Computed values

At the r2SCAN level, Ca4ZrO6 (space group R-3c, no. 167) shows a total magnetic moment of 0.00 μB per formula unit.